Calculations on a vacancy on the S sublattice (VS) in Bi4 Cu4 S9 in Pnma (4c lattice site at (0.19, 0.25, 0.25) in reduced coordinates) with r²SCAN with HSE06 band edges (remark: further charges may be stable) yield a zero-phonon line (ZPL) for hole capture at q = -2 of 1.01 eV, a d$_{FC}$ (hole capture, initial charge state -2) of 0.25 eV, an average phonon energy for hole capture in charge state -2 of 17 meV, a lower limit of the Huang-Rhys parameter for hole capture at q = -2 of 14.8, a classical activation energy for non-radiative capture of a hole by the defect with charge -2 of 0.57 eV and an emission peak energy for radiative hole capture in charge state -2 of 0.76 eV.
With r2SCAN, we obtain for Sr4PdPt2 in Cm a number of electrons in occupied 4d states per Pd atom of 9.7, a barycentre of the filled part of the Pd 4d band referenced to the Fermi energy of -2.39 eV, a number of electrons in occupied 5d states per Pt atom of 9.5 and a barycentre of the filled part of the Pt 5d band referenced to the Fermi energy of -2.56 eV.
With r²SCAN with HSE06 band edges, we obtain for a Cr dopant on a Zn site (CrZn) in orthorhombic ZnSiN$_{2}$ in Pna2$_{1}$ (growth conditions most conducive to defect formation) (remark: further charges may be stable) a formation energy (E$_{F}$ = E$_{g}$/2) of 1.27 eV.
With r2SCAN, we obtain for Sc4SnAsTe2 in P2/m a mean atoms-in-molecules (AIM) charge on Sc of 1.58 e, a mean atoms-in-molecules (AIM) charge on Sn of -1.77 e, a mean atoms-in-molecules (AIM) charge on As of -1.85 e and a mean atoms-in-molecules (AIM) charge on Te of -1.35 e.
Calculations on As1 Bi2 Ga2 In1 in I-4m2 with PBEsol (remark: metallic, and in good metals electrons carry most of the heat; the lattice part leaves out scattering by electrons, so may be too high) yield a lowest optical phonon frequency at Γ (imaginary shown as negative) of 15.96 cm^-1, a lattice thermal conductivity (κ$_{xx}$ + κ$_{yy}$ + κ$_{zz}$)/3 at 300 K of 2.484 W/(m K), a phonon thermal conductivity perpendicular to the c-axis at 300 K of 2.799 W/(m K) and a mean phonon thermal conductivity κ$_{ph}$ at 300 K, excluding phonon-isotope scattering of 2.490 W/(m K).
Calculations on As4 Co6 Ni1 in P-6m2 with r2SCAN yield a shear modulus μ of 66.9 GPa, a Young's modulus of 176 GPa, a transverse contraction ratio of 0.32, a D$_{calc}$ of 8.73 g/cm3, a bulk modulus of elasticity of 161 GPa and a universal anisotropy of 0.10.
With r2SCAN, we obtain for Br3 In1 Ta1 in R-3 a bulk elastic modulus of 18 GPa.
With vdW-DF-cx, we obtain for KY(TeO3)2 in Pnma an E$_{form}$ of -1.96 eV per atom.
With r2SCAN, we obtain for Hf2 N2 O1 in P2$_{1}$/m an E above hull of 105 meV per atom, an energy of cohesion of 7.39 eV per atom, a D$_{calc}$ of 10.72 g/cm3 and a formation energy per atom including spin-orbit coupling of -2.361 eV per atom.
Calculations on Zr on Y's site in YAG (Y3Al5O12) in Ia-3d (in the growth that favours it most) with r²SCAN with HSE06 band edges yield a charge-state +1 formation energy (E$_{F}$ at the VB maximum) of -4.19 eV, a charge-state 0 formation energy (E$_{F}$ at the VB maximum) of 0.79 eV and a charge-state -1 formation energy (E$_{F}$ at the VB maximum) of 6.95 eV.
Calculations on N2 Ti1 Zr1 in I4$_{1}$/amd with r2SCAN yield a bulk elastic modulus of 272 GPa.
Calculations on As1 Cl6 Mg1 Rb1 in P312 with r²SCAN+rVV10 yield a main component V$_{zz}$ of the EFG tensor at Rb of -3.17 ×10²¹ V/m², an electric field gradient asymmetry η at the rubidium nucleus of 0.00, a size of the Rb NMR quadrupolar coupling C$_{Q}$ of 10.2 MHz, a highest nuclear quadrupole resonance frequency of rubidium of 5.12 MHz, a main component V$_{zz}$ of the EFG tensor at Mg of 0.041 ×10²¹ V/m² and an electric field gradient asymmetry η at the magnesium nucleus of 0.00.
With r²SCAN+rVV10 with HSE06 band edges, we obtain for c-BN(110) with a SnSe(100) (Pnma) overlayer a VBO (film relative to the substrate) of 3.17 eV and a CBO (film relative to the substrate) of -1.63 eV.
With HSE06 with spin–orbit coupling, we obtain for electrons as charge carriers in Hg1 Se2 Zn1 in Pna2$_{1}$ a maximum PF/τ at 300 K of 1.1 ×10¹⁰ W/(m K² s), a maximum PF/τ at 600 K of 3.1 ×10¹⁰ W/(m K² s) and a maximum PF/τ at 900 K of 5.6 ×10¹⁰ W/(m K² s).
With r²SCAN shifted to the HSE06 gap, we obtain for NiHf2S4 in Cm a long-wavelength index of refraction of 3.49, an optical dielectric constant of 12.2, a RI at 589 nm of 4.10, a long-wavelength birefringence of 0.093, a Δn(589 nm) of 0.443 and an E$_{onset}$ (direct absorption, α = 1/μm) of 1.12 eV.
With r2SCAN, we obtain for As1 P1 Sb2 Ti4 in P-3m1 a mean ε2 over 800–2500 nm (interband only, no Drude term) of 34.
Calculations on a vacancy on the O sublattice (VO) in Ba2 In2 O5 in Ima2 (8c lattice site at (0.01, 0.75, 0.25) in reduced coordinates) with r²SCAN with HSE06 band edges (remark: further charges may be stable) yield a zero-phonon line (ZPL) for hole capture at q = +1 of 1.74 eV, a d$_{FC}$ (hole capture, initial charge state +1) of 0.55 eV, an average phonon energy for hole capture in charge state +1 of 45 meV, a lower limit of the Huang-Rhys parameter for hole capture at q = +1 of 12.1, a classical activation energy for non-radiative capture of a hole by the defect with charge +1 of 0.65 eV and an emission peak energy for radiative hole capture in charge state +1 of 1.19 eV.
Calculations on As4 Cs1 Sr4 Y1 in Pmn2$_{1}$ with r2SCAN yield an E$_{form}$ of -1.21 eV per atom.
Calculations on Na2Pb2OsO6 in C2/m with r2SCAN yield an E$_{form}$ of -1.32 eV per atom.
With optB88-vdW, we obtain for Cs2AgAuCl6 in I4/mmm (+2.4% uniaxial strain along [001], other dimensions held) an orientationally averaged effective hole mass (harmonic average) of 0.369 m₀.
Calculations on B2 Ni1 O6 Sr2 in C2/m with r²SCAN+U yield a frequency of the highest phonon mode of 1374 cm^-1, an ω$_{LO}$,max at Γ of 1373 cm^-1, a ⟨ω$_{ph}$⟩ of 465 cm^-1, a Debye characteristic temperature from the first moment of the phonon spectrum of 892 K, a largest gap in the phonon spectrum of 230 cm^-1 and a zero-point energy of 86.5 meV per atom.
With r²SCAN+rVV10, we obtain for C12H8AgN3O5 in P-1, no. 2 a number of electrons in occupied 4d states per Ag atom of 9.9, a VBM-referenced center of mass of the occupied Ag 4d partial DOS of -1.92 eV, a number of electrons in occupied 2p states per C atom of 2.6, a VBM-referenced center of mass of the occupied C 2p partial DOS of -5.60 eV, a number of electrons in occupied 2p states per O atom of 4.4 and a VBM-referenced center of mass of the occupied O 2p partial DOS of -4.54 eV.
With r2SCAN, we obtain for ThCr2Si2-type LaPd$_{2}$As$_{2}$ an E$_{form}$ of -0.99 eV per atom.
With HSEsol, we obtain for Ba1 Cr1 F6 in R-3m (ferromagnetic configuration) a maximum site-projected spin moment of 2.008 μ_B.
With r²SCAN with HSE06 band edges, we obtain for Sm on Ag's site in AgI3O8 in Pnc2 (site 2b at 0.5 0 0.03) (remark: further charges may be stable) a photoluminescence linewidth at 300 K for recombination of a conduction-band electron with the defect in charge state +1 of 0.61 eV.
With r²SCAN with spin–orbit coupling, we obtain for hole carriers in H6 Li2 O6 Pt1 in P-3 (remark: The holes are so heavy that they may hop rather than move in bands, which the calculation assumes) a maximum PF/τ at 300 K of 11 ×10¹⁰ W/(m K² s), a maximum PF/τ at 600 K of 7.8 ×10¹⁰ W/(m K² s) and a maximum PF/τ at 900 K of 5.8 ×10¹⁰ W/(m K² s).
With MACE-MPA-0+D3(BJ) (machine-learned potential), we obtain for Nb1 O6 Sr2 Y1 in C2/m a bulk elastic modulus of 135 GPa.
With r²SCAN with spin–orbit coupling, we obtain for electrons as charge carriers in Ba1 Cd2 Ge2 in I4/mmm (remark: The undoped crystal's own electrons and holes change the coefficient by 10 μV/K or more up to 10²¹ per cm³ at 300 K, up to 10²¹ at 600 K and up to 10²¹ at 900 K, and the second set's often at heavier doping and lower temperature too. Those values, of which some even have their sign reversed, hang on the overlap, and on giving electrons and holes the same relaxation time. r2SCAN can close a real gap) a maximum PF/τ at 300 K of 5.7 ×10¹⁰ W/(m K² s), a maximum PF/τ at 600 K of 15 ×10¹⁰ W/(m K² s) and a maximum PF/τ at 900 K of 21 ×10¹⁰ W/(m K² s).
With r2SCAN, we obtain for Al1 Fr1 H2 in Cmcm a minimum aluminum–hydrogen bond distance d$_{min}$ of 1.67 Å and a minimum francium–hydrogen bond distance d$_{min}$ of 3.08 Å.
With r2SCAN, we obtain for LiHg2AlPo4 in I-4 a D$_{calc}$ of 7.40 g/cm3, an E$_{compound}$ − E$_{competing}$ phases of 14 meV per atom and an energy of cohesion of 2.17 eV per atom.
With r²SCAN+U, we obtain for F5 O2 V3 in Immm an electron effective mass of 1.70 m₀.
Calculations on Ga1 Li2 Mg2 O6 Tl1 in C2 with MACE-MPA-0 (machine-learned potential) yield an E$_{form}$ of -2.01 eV per atom.